{"compound": "Pd₂SeS₃", "space_group": "Pc, #7", "system": "neutral Se vacancy defect, 24 atoms/cell", "method": "r2SCAN+rVV10", "average displacement of first-nearest-neighbor atoms away from the defect site [Å]": -0.161, "maximum change in position of a host atom [Å]": 0.471}
{"compound": "InAl3AsSb3", "space_group": "Pm", "system": "neutral Sb vacancy (next to 2 Al and 2 In), 32-atom cell", "method": "r²SCAN", "average displacement of first-nearest-neighbor atoms away from the defect site [Å]": -0.315, "maximum change in position of a host atom [Å]": 0.703}
{"compound": "Sn₂Ge₃", "space_group": "C2/m, #12", "system": "neutral Ge vacancy defect (site 1 of 3), 30 atoms/cell", "method": "GGA-PBEsol", "average displacement of first-nearest-neighbor atoms away from the defect site [Å]": -0.575, "maximum change in position of a host atom [Å]": 2.094}
{"compound": "WTiIr₂O₈", "space_group": "Cmm2, #35", "system": "neutral Ir vacancy defect (site 2 of 2), 24 atoms/cell", "method": "r²SCAN", "average displacement of first-nearest-neighbor atoms away from the defect site [Å]": 0.070, "maximum change in position of a host atom [Å]": 0.315}
{"compound": "Ge₃Si₆C", "space_group": "Imm2, #44", "system": "neutral Si antisite on the Ge site (site 1 of 3), 50 atoms/cell", "method": "r²SCAN", "average displacement of first-nearest-neighbor atoms away from the defect site [Å]": -0.032, "maximum change in position of a host atom [Å]": 0.034}
{"compound": "YRh4Ga2Al", "space_group": "R-3m", "system": "neutral Rh vacancy (14-fold site), 32-atom cell", "method": "r²SCAN", "average displacement of first-nearest-neighbor atoms away from the defect site [Å]": -0.023, "maximum change in position of a host atom [Å]": 0.252}
{"compound": "Ni9SiSb2", "space_group": "P4/mmm", "system": "neutral Sb-on-Si antisite, 48-atom cell", "method": "r²SCAN", "average displacement of first-nearest-neighbor atoms away from the defect site [Å]": 0.086, "maximum change in position of a host atom [Å]": 0.107}
{"compound": "InAl₇N₈", "space_group": "Cm, #8", "system": "neutral Al vacancy defect (site 4 of 5), 32 atoms/cell", "method": "r²SCAN", "average displacement of first-nearest-neighbor atoms away from the defect site [Å]": 0.214, "maximum change in position of a host atom [Å]": 0.267}